Computed values

With r2SCAN+rVV10, we obtain for Ba4Rh (Cmmm, orthorhombic) an elastic constant (C11) of 15.0 GPa, an elastic constant (C12) of 9.1 GPa, an elastic constant (C13) of 4.2 GPa, an elastic constant (C22) of 12.2 GPa, an elastic constant (C23) of 10.3 GPa and an elastic constant (C33) of 25.3 GPa.
With r²SCAN, we obtain for Ta5NbW4 (P4/mmm, tetragonal) an elastic constant (C11) of 340 GPa, an elastic constant (C12) of 197 GPa, an elastic constant (C13) of 184 GPa, an elastic constant (C33) of 333 GPa, an elastic constant (C44) of 55.7 GPa and an elastic constant (C66) of 51.1 GPa.
With r²SCAN, we obtain for CsTmP4O12·6H2O (C2/c, monoclinic) an elastic constant (C44) of 22.8 GPa, an elastic constant (C55) of 21.8 GPa, an elastic constant (C66) of 11.9 GPa, an elastic constant (C15) of 0.8 GPa, an elastic constant (C25) of 3.8 GPa and an elastic constant (C35) of 0.5 GPa.
With r²SCAN, we obtain for HfZr6Ti2 (P6/mmm, hexagonal) an elastic constant (C11) of 187 GPa, an elastic constant (C12) of 70.6 GPa, an elastic constant (C13) of 43.3 GPa, an elastic constant (C33) of 233 GPa and an elastic constant (C44) of 41.1 GPa.
With r²SCAN, we obtain for B2 LuMg an elastic constant (C11) of 63.8 GPa, an elastic constant (C12) of 39.7 GPa and an elastic constant (C44) of 53.6 GPa.
Calculations on BaAg2O4 (I41/a, tetragonal) with r²SCAN yield an elastic constant (C11) of 120 GPa, an elastic constant (C12) of 61.9 GPa, an elastic constant (C13) of 81.4 GPa, an elastic constant (C33) of 239 GPa, an elastic constant (C44) of 32.3 GPa and an elastic constant (C66) of 24.5 GPa.
Calculations on CeNiC2 (Amm2, orthorhombic) with r²SCAN yield an elastic constant (C11) of 195 GPa, an elastic constant (C12) of 66.0 GPa, an elastic constant (C13) of 77.7 GPa, an elastic constant (C22) of 324 GPa, an elastic constant (C23) of 124 GPa and an elastic constant (C33) of 251 GPa.
Calculations on In4SnGeSe8 (R3m) with r2SCAN+rVV10 yield an elastic constant (C11) of 71.9 GPa, an elastic constant (C12) of 49.8 GPa, an elastic constant (C13) of 41.5 GPa, an elastic constant (C33) of 48.4 GPa and an elastic constant (C14) of 3.4 GPa.
With r²SCAN, we obtain for Ta6W2Mo (C2/m, monoclinic) an elastic constant (C44) of 64.1 GPa, an elastic constant (C55) of 76.2 GPa, an elastic constant (C66) of 74.3 GPa, an elastic constant (C15) of -3.5 GPa, an elastic constant (C25) of -5.0 GPa and an elastic constant (C35) of -2.8 GPa.
With r2SCAN+rVV10, we obtain for C9H14CdKN3O10 (P-1, triclinic) an elastic constant (C45) of 2.2 GPa, an elastic constant (C46) of 1.0 GPa and an elastic constant (C56) of 6.0 GPa.
Calculations on MoPd8 (I4/mmm, tetragonal) with r²SCAN yield an elastic constant (C11) of 309 GPa, an elastic constant (C12) of 118 GPa, an elastic constant (C13) of 174 GPa, an elastic constant (C33) of 258 GPa, an elastic constant (C44) of 97.4 GPa and an elastic constant (C66) of 42.9 GPa.
Calculations on Cs2LiPO4 (Cmc21, orthorhombic) with r²SCAN yield an elastic constant (C11) of 94.2 GPa, an elastic constant (C12) of 18.6 GPa, an elastic constant (C13) of 15.0 GPa, an elastic constant (C22) of 46.2 GPa, an elastic constant (C23) of 17.2 GPa and an elastic constant (C33) of 62.5 GPa.